Computed values

crystal & symmetry & method & lowest zone-center optical phonon frequency (negative if imaginary) [1/cm] \\
\hline
ordered GaP$_{0.4}$As$_{0.6}$ & I-4m2, No. 119 & GGA-PBEsol & 62.19 \\